{"compound": "Cu–0.15% Y with a grain size of 120 nm and Σ5(310) grain boundaries", "method": "PBE activation and segregation energies in a Korhonen-type stress, solute and void model", "log10 TTF (hours)": 3.40}